Simulation summary

When the hydrogen interstitial adjacent to sulfur incorporated on the oxygen sublattice in beta-gallium oxide (C2/m, no. 12) is calculated with HSE06 (remark: S_O–H_i(+5) may not be converged; the host may rearrange around S_O–H_i(+5); shallow levels aren't counted), the highest stable charge is 5 e.
We ran r²SCAN+SOC on boron incorporated on the carbon sublattice (site 2 of 7) in Sn₂Si₆C₇Ge (Cm, no. 8) (on 1 of 14 sublattice sites) (remark: doubtful: it includes the strain energy of another functional's geometry) and found that its substitution energy is 0.05 eV.
When LaPt₃Si (I4mm, no. 107) is calculated with r2SCAN, the permittivity at 633 nm (ε1) is 1.4 and the permittivity at 633 nm (ε2) is 18.
When AgScO₂(0001) (R-3m) deposited on PtF₄(110) (Fdd2) is calculated with r²SCAN+rVV10 with HSE06 band edges, the valence offset (film less substrate) is 1.67 eV and the conduction offset (film less substrate) is 1.89 eV.
We ran LDA on α-alane (aluminum hydride) (at a pressure of 5 GPa) and found that its hole mass (harmonic mean over directions) is 0.816 m_e.
We ran r2SCAN on FeCoGa₂ (I4/mmm, no. 139) and found that its permittivity at 633 nm (ε1) is 1.4 and its permittivity at 633 nm (ε2) is 22.
When PbCuInCl₆ (P-31c, no. 163) is calculated with r²SCAN+rVV10, the field gradient Vzz (In) is 0.67 ×10²¹ V/m², the field gradient's asymmetry (In) is 0.00, the quadrupole coupling size (In) is 12.6 MHz, the highest NQR line (In) is 2.10 MHz, the field gradient Vzz (Cl) is -10.4 ×10²¹ V/m² and the field gradient's asymmetry (Cl) is 0.93.
We ran r2SCAN on La2Rh4PtAs3 (P-4m2) and found that its states at Fermi level with spin-orbit coupling is 0.44 per eV per atom.
We ran r2SCAN on VW₄Al (C2/m, no. 12) and found that its states at Fermi level with spin-orbit coupling is 0.42 per eV per atom and its cohesive energy with spin-orbit coupling is 6.51 eV/atom.
When Sr₃Cu₃Zn (Cmcm, no. 63) is calculated with r2SCAN, the volume is 24.9 Å³ per atom.
When cerium incorporated on the calcium sublattice in BaCaO₂ (Pnma, no. 62) (optimal growth conditions for forming the defect) is calculated with r²SCAN with HSE06 band edges (remark: further charges may be stable), the formation energy with Fermi level at valence band top (charge +2) is -5.81 eV and the formation energy with Fermi level at valence band top (charge +1) is -3.38 eV.
We ran r2SCAN on Ba₂IrF₈ (C2/m, no. 12) and found that its formation energy is -3.07 eV per atom.
We ran r2SCAN on Ti₃GaN (P4/mbm, no. 127) and found that its colour CIELAB (L*) is 77, its colour CIELAB (a*) is 2, its colour CIELAB (b*) is 4 and its colour CIELAB (C*) is 4.
When neutral tin on the magnesium site in Mg₂RuSn (P6₃/mmc, no. 194) (32-site supercell) is calculated with r²SCAN+rVV10 (remark: doubtful: the average over energy may be far from the value at the Fermi level itself, and can even change the other way), the density of states within about 0.4 eV of the Fermi level is 0.539 states/eV per atom.
We ran r2SCAN on Sc₂IrGa (P4/mmm, no. 123) and found that its unscreened plasma energy of free electrons is 3.85 eV, its least unscreened plasma energy over polarisations is 3.22 eV, its lowest plasmon is 14.49 eV, its plasmonic quality −ε1/ε2 at 633 nm is 0.01, its sunlight absorbed by an opaque piece is 44 % and its daylight through a 10 nm film is 27 %.
We ran HSE06 on the neutral lanthanum vacancy in LaYGa₂Al₂ (P-3m1, no. 164) (24-atom host supercell, chemical potentials taken from the elemental phases) (remark: doubtful: it includes the strain energy of another functional's geometry) and found that its formation energy is 4.64 eV.
When electrons in InI (Cmcm) is calculated with HSE06 with spin–orbit coupling, the highest power factor over relaxation time (300 K) is 9.7 ×10¹⁰ W/(m K² s), the highest power factor over relaxation time (600 K) is 36 ×10¹⁰ W/(m K² s) and the highest power factor over relaxation time (900 K) is 68 ×10¹⁰ W/(m K² s).
We ran r2SCAN on NdRh3C (Pm-3m) and found that its field gradient Vzz (Nd) is 0.00 ×10²¹ V/m², its field gradient Vzz (Rh) is -0.26 ×10²¹ V/m², its field gradient's asymmetry (Rh) is 0.00 and its field gradient Vzz (C) is 0.00 ×10²¹ V/m².
When Sc₃Zr₄Pd₄ (I4/mmm, no. 139) is calculated with r2SCAN (remark: the magnetic order is undecided), the largest atomic moment is 0.39 μB, the magnetisation is 0.09 T, the size of the spin polarisation at Fermi level is 17 % and the lead of parallel spins over the best other order is 0.0 meV per magnetic atom.
We ran r²SCAN+U on Np₂O₂Br₅ (C2/m, no. 12) and found that its mean Bader basin volume (Np) is 17.8 Å³, its mean Bader basin volume (O) is 16.4 Å³ and its mean Bader basin volume (Br) is 36.7 Å³.
We ran r2SCAN on ScGe (Pnma) and found that its field gradient Vzz (Sc) is 0.59 ×10²¹ V/m², its field gradient's asymmetry (Sc) is 0.84, its quadrupole coupling size (Sc) is 3.16 MHz, its highest NQR line (Sc) is 0.626 MHz, its field gradient Vzz (Ge) is -8.48 ×10²¹ V/m² and its field gradient's asymmetry (Ge) is 0.00.
We ran r2SCAN on Y2MnC2 (C2/m) and found that its electrons per atom (filled shells, Y 4d) is 1.9, its electrons per atom (filled shells, Mn 3d) is 5.6, its band centre from the Fermi level (filled shells, Mn 3d) is -2.74 eV, its electrons per atom (filled shells, C 2p) is 3.4 and its band centre from the Fermi level (filled shells, C 2p) is -2.59 eV.
We ran HSE06 on ScAgPdIn (F-43m, no. 216) and found that its lowest optical phonon at the zone centre (negative if imaginary) is 79.96 cm⁻¹.
When B2 TiCo (Pm-3m) is calculated with r2SCAN, the rms displacement along one axis at 0 K (Ti) is 0.041 Å and the rms displacement along one axis at 0 K (Co) is 0.041 Å.
We ran r²SCAN+rVV10 on BaSb2F12 (P-1) and found that its formation energy is -2.94 eV per atom.
We ran r²SCAN+rVV10 on K₂NdHoTe₄ (P2/m, no. 10) and found that its electron mass (along b) is 0.41 m_e, its electron mass (at 2° from a) is 0.47 m_e and its electron mass (at 2° from the normal to the ab plane) is 0.79 m_e.
When the neutral tellurium vacancy in β-arsenic telluride (R-3m, no. 166) (Wyckoff 6c, x = 0, y = 0, z = 0.22, tellurium-rich) is calculated with r²SCAN+rVV10, the change of net moment is 0.0 μB.
When Pb(100) (Fm-3m) on As₂Te₃(201) (C2/m) is calculated with r²SCAN+rVV10, the shortest distance across is 3.18 Å and the interface dipole is -0.51 eV.
We ran HSE06 on GeSiSe3 (C2/m) and found that its calculated least direct gap is 1.57 eV.
When CsZr₂N₃ (P-3m1, no. 164) is calculated with r2SCAN, the share of the equilibrium shape on its main form of face is 58 %, the elongation of the equilibrium shape is 1, the sphericity of the equilibrium shape is 0.62 and the formation energy of a 5 nm particle is -1.355 eV per atom.
We ran r2SCAN on Y5SbP4 (R-3m) (remark: metallic, and in good metals electrons carry most of the heat) and found that its electronic thermal conductivity by Wiedemann Franz at 300 K is 21 W/(m K), its bulk over shear modulus is 1.50, its longitudinal sound speed is 5.80 km/s, its transverse sound speed is 3.44 km/s, its mean sound speed is 3.81 km/s, its Debye temperature is 392 K and its minimum lattice thermal conductivity is 0.84 W/(m K).
When NpCm₂O₆ (P-3m1, no. 164) is calculated with HSE06, the calculated band gap is 1.98 eV.